According to r2SCAN+rVV10, amorphous Se₉₅In₅ (remark: a learned potential made the glass) has a density of 4.35 g/cm³. At the r2SCAN level, hexagonal YbNi₂Ge [P6₃/mmc, no. 194] shows a states at the Fermi level of 0.95 per eV per atom. According to r2SCAN, rhombohedral La₆CoIn₂C [R3̄, no. 148] has a quadrupole coupling size (Co) of 2.63 MHz, a highest NQR line (Co) of 0.564 MHz, a field gradient Vzz (In) of -2.18 ×10²¹ V/m², a field gradient's asymmetry (In) of 0.00, a quadrupole coupling size (In) of 40.7 MHz and a highest NQR line (In) of 6.78 MHz. According to r2SCAN+rVV10 with HSE06 band edges, Cl_O in monoclinic V₂O₃(SeO₃)₂ [P2₁/c, no. 14] (site 4e at 0.06 0.54 0.84, in the growth that favours it most) (remark: further charges may be stable) has a formation energy with Fermi level at valence band top (charge +1) of -0.86 eV and a formation energy with Fermi level at valence band top (charge 0) of 1.54 eV. At the r2SCAN+rVV10 level, monoclinic MnC₆N₂H₄Br₂ [P2₁, no. 4] shows a net magnetic moment of 0.00 μB/atom. According to r2SCAN, orthorhombic In₆Sb₂Se₃S [Amm2, no. 38] has a density of 6.441 g/cm³, a mean distance to the nearest neighbour of 2.801 Å, a lattice constant a of 5.963 Å, a lattice constant b of 5.960 Å, a lattice constant c of 17.43 Å and a mean distance from Se to its 6 nearest neighbours of 2.959 Å. According to r2SCAN, rhombohedral Ta₂V₃Co [R3̄m, no. 166] has a net magnetic moment of 0.26 μB/atom. At the r2SCAN level, orthorhombic Ca₂RhSi₃ [Fmmm, no. 69] shows a unscreened plasma energy of free electrons of 3.74 eV, a least unscreened plasma energy over polarisations of 1.68 eV, a lowest plasmon of 14.16 eV, a plasmonic quality −ε1/ε2 at 633 nm of 0.04, a sunlight absorbed by an opaque piece of 49 % and a daylight through a 10 nm film of 43 %. At the r2SCAN+rVV10 level, trigonal SrCa₂Se₃ [P3̄m1, no. 164] (at 300 K) shows a lattice thermal conductivity of 9.2 W/(m K), an isotopically pure lattice thermal conductivity of 9.8 W/(m K), a lattice thermal conductivity in 100 nm grains of 6.2 W/(m K), a lattice thermal diffusivity of 6.3 mm²/s, an isochoric heat capacity of 1.46 MJ/(m³ K) and a heat capacity weighted anharmonic linewidth percent of frequency of 0.78. At the GLLB-SC level, Cd6Se4TeS [C222] shows a hole mass (harmonic mean over directions) of 0.284 m_e. According to r2SCAN+U, BeAlVO4 [Pnma] has a largest atomic moment of 1.56 μB, a magnetisation of 0.00 T and a lead of parallel spins over the best other order of -2 meV per magnetic atom. According to r2SCAN shifted to the HSE06 gap, tetragonal HfZr₂Pd₄Sb₄ [I4̄2m, no. 121] has a refractive index at 589 nm (across c) of 5.28 and a refractive index at 589 nm (along c) of 5.81. At the r2SCAN+rVV10 level, Ag2Pb2Te2S [R-3m] shows a bulk modulus of 54 GPa. According to r2SCAN, VFeCo4Ga2 [R-3m] (remark: the magnetic order is undecided) has a net magnetic moment of 0.00 μB/atom. At the r2SCAN+U level, AgFe(SO4)2 [C2/m] shows a log moment slope with log volume of 0.01 and a hydrostatic bulk modulus of 33.4 GPa. According to r2SCAN+rVV10, ottemannite Sn₂S₃ has a rms displacement at 298 K (Sn, a) of 0.117 Å, a rms displacement at 298 K (Sn, b) of 0.099 Å, a rms displacement at 298 K (Sn, c) of 0.139 Å, a rms displacement at 298 K (S, a) of 0.117 Å, a rms displacement at 298 K (S, b) of 0.098 Å and a rms displacement at 298 K (S, c) of 0.110 Å.